First-principles data

| Compound | Symmetry | Case | Functional | Remark | Result |
|---|---|---|---|---|---|
| Zr4AlGe (201) surface | #97 | - | DFT (r2SCAN) | - | E_surf 2.04 J m⁻² |
| Ca2ZnGe3 | #25 | - | DFT (r2SCAN) | - | E_form -0.53 eV/atom |
| WAs2 | #36 | - | DFT (r2SCAN) | - | W 5d PDOS at EF (states/eV/W atom) 0.40; As 4s PDOS at EF (states/eV/As atom) 0.007; As 4p PDOS at EF (states/eV/As atom) 0.049 |
| Cu3MnSe2S2 | #5 | - | DFT (r2SCAN) | - | worst-axis ρ0λ 18.7 ×10⁻¹⁶ Ω m²; transport spin polarization 99 % |
| Co2NiGa3 | #123 | -0.5% (001) biaxial strain | MACE-MPA-0 (machine-learned potential) | doubtful: it relaxed to a cell whose proportions differ from the given one's by over 8% | E_strained − E_unstrained 0.286 meV/atom; mean in-plane stress (negative in compression) -0.745 GPa |
| Rb2Ni(SeO4)2·6H2O (100) surface | #14 | outermost layer O, subsurface O and RbH3 | r2SCAN+U | - | Ni magnetic moment (topmost sites, within atomic spheres) 1.73 μ_B |
| Ba3CrN4 | #62 | - | DFT (r2SCAN) | - | calculated band-gap energy 1.91 eV |
| RbW2O6 (001) surface | #51 | - | DFT (r2SCAN) | - | E_surf 0.82 J m⁻² |
| La0.76Ti0.24O1.62 glass | - | - | r2SCAN+rVV10 | a learned potential made the glass | density 5.803 g/cm^3; Young's modulus of elasticity 91.588 GPa; average cation coordination number 6.451; bond length averaged over all bonds 2.374 Å; formation energy -3.660 eV/atom |
| NbRuGe | Pnma | - | DFT (r2SCAN) | - | R at λ = 450 nm 54 %; R at λ = 550 nm 55 %; R at λ = 633 nm 55 %; R at λ = 650 nm 55 % |
| CaYPt | #62 | - | DFT (r2SCAN) | - | Ca 3d PDOS at EF (states/eV/Ca atom) 0.42; Y 4d PDOS at EF (states/eV/Y atom) 1.26; Pt 5d PDOS at EF (states/eV/Pt atom) 0.13 |
| Ag4HgGe2S7 | #9 | - | r2SCAN+SOC | - | E_form -0.32 eV/atom |
| InP | - | Cd–Si complex (Cd_In–Si_In) | hybrid DFT (HSE06) | - | Eb for Cd_In⁻ + Si_In⁺ -> (Cd_In-Si_In)⁰ (energy released on pairing) 0.33 eV |
| Cs2Na2OIBr | I4mm | - | DFT (r2SCAN) | - | unit-cell parameter a 5.037 Å; lattice parameter c 18.10 Å; density 3.866 g/cm^3; average nearest-neighbor distance 2.821 Å |
| hafnium aluminum oxynitride glass (Al/(Hf+Al) = 0.11, N/(N+O) = 0.05) | - | - | r2SCAN+rVV10 | a learned potential made the glass; this method failed its lab check; its conductivities tend to be low | κAF at 600 K 1.00 W m⁻¹ K⁻¹ |
| KTlZnI4 | P21/m | - | r2SCAN+rVV10 | - | E_hull 6 meV/atom; E_coh 2.52 eV/atom; density 4.95 g/cm^3; ΔHf (incl. SOC) -0.947 eV/atom |
| BaYSi4N7 | #186 | at 300 kelvin | DFT (r2SCAN) | - | frequency ω at which the normalized cumulative κL of 100 nm grains reaches 50% 95 1/cm; frequency ω at which the normalized cumulative κL of 100 nm grains reaches 90% 352 1/cm |
| AlSb0.25As0.75–GaAs heterointerface grown on GaAs(001) | - | - | HSE06 with spin–orbit coupling | - | electron barrier from AlSb0.25As0.75 into GaAs -0.0131 eV; hole barrier from AlSb0.25As0.75 into GaAs -0.0882 eV; calculated band gap Eg of AlSb0.25As0.75 1.41 eV; calculated band gap Eg of GaAs 1.30 eV |
| MgNi4Ge6 | #121 | - | DFT (r2SCAN) | - | Ni–Ge nearest-neighbor distance 2.32 Å; Mg–Ni nearest-neighbor distance 2.79 Å |
| CaCsSCl | R3m | - | optPBE-vdW | - | minimum optical phonon frequency ω_min at the Γ point (imaginary modes negative) 71.62 1/cm |
| GaAl4As5 | #82 | - | DFT (r2SCAN) | - | minimum optical phonon frequency ω_min at the Γ point (imaginary modes negative) 108.6 1/cm; lattice thermal conductivity (κxx + κyy + κzz)/3 at room temperature 46.66 W m⁻¹ K⁻¹; basal-plane (⊥ c) lattice thermal conductivity at room temperature 47.16 W m⁻¹ K⁻¹; c-axis κ_lat at room temperature 45.65 W m⁻¹ K⁻¹; orientation-averaged phonon thermal conductivity at room temperature for isotopically pure material 47.25 W m⁻¹ K⁻¹ |
| B2S3 | #9 | - | DFT (r2SCAN) | - | hole mass 12° off the ab-plane normal 0.53 m_0; hole mass 12° off the a-axis 1.6 m_0; mh* (∥ b) 3.2 m_0 |
| Si0.64C0.17N0.11O0.08 glass (2.235 g/cc) | - | - | r2SCAN+rVV10 | a learned potential made the glass | vibrational specific heat (harmonic, T = 500 K) 0.930 kJ/(kg K); vibrational specific heat (harmonic, T = 600 K) 0.973 kJ/(kg K) |
| Cr3Ir13 | #38 | - | DFT (r2SCAN) | - | DOS within ~0.4 eV of EF 0.850 states/eV per atom; spin polarisation in the vicinity of the Fermi level 12.71 %; modulus of rigidity (Hill average) 211.3 GPa; aggregate Young's modulus Y (VRH) 518.3 GPa; VRH Poisson's ratio 0.226; polycrystalline longitudinal sound velocity 5.501 km s⁻¹ |